Crystal, Space group, Method, Molar heat capacity at constant volume at 50 K [J/(mol K)], Molar heat capacity at constant volume at 100 K [J/(mol K)], Molar heat capacity at constant volume at 200 K [J/(mol K)], Molar heat capacity at constant volume at 298 K [J/(mol K)], Molar heat capacity at constant volume at 600 K [J/(mol K)], Molar heat capacity at constant volume at 1000 K [J/(mol K)]
Mg2Rh5GaB2, P4/mbm, r2SCAN, 39, 115, 189, 217, 240, 246
Na5Al(PO4)2F2, P-3, r2SCAN, 49, 148, 266, 326, 403, 430